Computed values

1. CoIr<sub>3</sub> in Pmm2: r2SCAN formation energy per atom 0.03 eV atom⁻¹
2. In<sub>2</sub>HfI<sub>4</sub>Br<sub>2</sub> in C2/m: r²SCAN+rVV10 In 5s electron count per atom (filled states) 2.0, VBM-referenced center of mass of the occupied In 5s partial DOS -2.53 eV, In 5p electron count per atom (filled states) 0.9, Hf 5d electron count per atom (filled states) 2.6, I 5p electron count per atom (filled states) 5.2, VBM-referenced center of mass of the occupied I 5p partial DOS -1.76 eV